DFT results

formula & symmetry & case & method & remark & result \\
\hline
C$_{3}$H$_{3}$BrN$_{2}$O$_{3}$ & P2$_{1}$/m & (100) in-plane biaxial strain of +0.5% & HSE06+D3 & - & longest O bond length in the first coordination shell 1.440 angstrom; out-of-plane strain normal to (100) -0.634 % \\
Ba$_{2}$Sr$_{2}$Bi$_{2}$S & I4/mmm & electrons as charge carriers & r2SCAN + spin-orbit coupling & The undoped crystal's own electrons and holes change the coefficient by 10 μV/K or more up to 10¹⁸ per cm³ at 600 K and up to 10¹⁹ at 900 K, and the second set's often at heavier doping and lower temperature too. Those values hang on the gap, and on giving electrons and holes the same relaxation time. r2SCAN usually makes a gap too narrow & (S²σ/τ)_max at T = 600 K subject to abs(S) ≥ 100 μV/K 6.9 ×10¹⁰ W/(m K² s); (S²σ/τ)_max at T = 900 K subject to abs(S) ≥ 100 μV/K 15 ×10¹⁰ W/(m K² s) \\